When K3 Ni2 O6 Sb1 (space group C2/m) is calculated with r²SCAN+U, the unit cell volume is 307.0 Å³ and the number of formula units Z is 2. We ran r2SCAN on Ag1 Au1 Mg1 Y1 (space group F$\bar{4}$3m) and found that its unit cell volume is 331.4 Å³ and its number of atoms in the cell is 16. When Cd2Zn3S3Se2 (space group Imm2) is calculated with PET-OMAD-S+D3(BJ) (machine-learned potential), the unit cell volume (20 atoms) is 437.9 Å³. When Al2 Cd3 Se6 (space group R3) is calculated with r2SCAN, the volume of the unit cell (hexagonal axes, Z = 3) is 915.7 Å³. We ran r²SCAN+D4 on BiThO3(IO3) (space group P21/c) and found that its unit cell volume is 530.6 Å³ and its number of formula units Z is 4. When Cd1 Pb1 S3 Sn1 (space group P3m1) is calculated with HSE06, the unit cell volume (6 atoms) is 142.5 Å³. When Ni2 Sb2 Tb1 Zr1 (space group P$\bar{4}$m2) is calculated with r2SCAN, the volume of the unit cell is 120.2 Å³ and the number of formula units Z is 1. We ran PBEsol on Ba4 Hf1 O12 Sn1 Zr2 (space group P4/mmm) and found that its volume of the conventional unit cell (20 atoms) is 289.4 Å³ and its volume per atom is 14.47 Å³. We ran HSE06 on LiNbO3-type zinc metastannate and found that its volume of the conventional unit cell (hexagonal axes) is 336.6 Å³ and its number of formula units Z is 6. We ran PBEsol on Ga4As3Sb (space group Cm) and found that its unit cell volume (16 atoms) is 385.7 Å³. When B1 In1 Sb2 (space group P3m1) is calculated with PBEsol, the unit cell volume (Z = 1) is 101.3 Å³ and the volume per atom is 25.32 Å³. When vacancy-ordered double perovskite Rb$_{2}$WCl$_{6}$ is calculated with PBEsol, the unit cell volume is 953.7 Å³, the number of atoms in the cell is 36 and the volume per atom is 26.49 Å³. We ran r2SCAN on Ge1 O6 Ru2 (space group P2$_{1}$/c) and found that its unit cell volume (Z = 2) is 182.9 Å³. When chalcopyrite silver aluminum selenide is calculated with vdW-DF-cx, the unit-cell volume is 398.4 Å³ and the number of atoms in the cell is 16. When PdCu2 (space group C2/m) is calculated with r2SCAN, the unit cell volume is 152.4 Å³ and the number of formula units Z is 4. When Ge1 Pa1 Ru1 (space group Cmcm) is calculated with r2SCAN, the cell volume (Z = 4) is 225.0 Å³. We ran r²SCAN+U on Mn1 O24 P6 Sb2 V3 (space group P1) and found that its unit cell volume (Z = 1) is 474.1 Å³. We ran PBE on Al3 B1 Ga2 Sb6 (space group P3m1) and found that its conventional cell volume (Z = 1) is 338.5 Å³. We ran PBE on Sc2GaAlN4 (space group C2/m) and found that its unit cell volume is 165.2 Å³ and its number of formula units Z is 2. We ran PBEsol on Hf1 Ir6 Sc4 Ti3 (space group Cm) and found that its cell volume is 490.2 Å³ and its number of atoms in the cell is 28. We ran r2SCAN on La1 Na1 O6 Ru2 (space group Imm2) and found that its unit-cell volume (20 atoms) is 234.1 Å³. When Os1 Pd1 Sb1 (space group F$\bar{4}$3m) is calculated with PET-OMat-S (machine-learned potential), the volume of the unit cell (Z = 4) is 228.6 Å³. We ran SCAN+rVV10 on Hf1 Ni6 Sn1 (space group P$\bar{6}$m2) and found that its unit-cell volume (Z = 1) is 98.28 Å³. When wurtzite-stannite Ag$_{2}$HgSnSe$_{4}$ is calculated with r2SCAN, the unit-cell volume is 451.3 Å³ and the number of formula units Z is 2. When Ag1 Cs1 Se1 (space group P4/nmm) is calculated with SG4, the unit cell volume (Z = 2) is 176.3 Å³ and the volume per atom is 29.39 Å³. We ran r2SCAN on Ag3 Cu2 Gd6 Zn1 (space group I4mm) and found that its volume of the conventional unit cell is 553.9 Å³, its number of formula units Z is 2 and its volume per atom is 23.08 Å³. When Ag9Al5Cd (space group R3) is calculated with r²SCAN+rVV10, the cell volume V (hexagonal axes, Z = 3) is 816.9 Å³. We ran PBEsol on S1 Sb1 Se1 Sn1 Y4 (space group P2/m) and found that its volume of the conventional unit cell is 201.9 Å³, its number of atoms in the cell is 8 and its volume per atom is 25.23 Å³. We ran vdW-DF2 on gallium(III) selenide (space group C2/m) and found that its unit cell volume (Z = 4) is 573.9 Å³. When barium platinate (space group C2/m) is calculated with PBEsol, the volume of the conventional unit cell (Z = 4) is 301.5 Å³ and the volume per atom is 15.08 Å³. We ran PBEsol on I2 K1 O6 Rb1 (space group Pm) and found that its conventional cell volume is 175.4 Å³, its number of atoms in the cell is 10 and its volume per atom is 17.54 Å³. We ran HSE06 on La2Ni3PdAu3 (space group Cm) and found that its unit cell volume (18 atoms) is 324.1 Å³.